Calculated properties

When P63mc AlN(10-10) on P4/mmm Ca3BN3(110), fit 2 is calculated with r2SCAN+rVV10, the ideal work of separation (W_sep) is 1.42 J/m^2, the d_min (film–substrate) is 2.07 Å and the interface dipole is 1.65 eV.
When Sr2ScO3Cl (P4/nmm) (compare: mixture) is calculated with LDA, the LDA equilibrium volume is 15.78 Å3/atom and the E_f (LDA) is -3.374 eV atom⁻¹.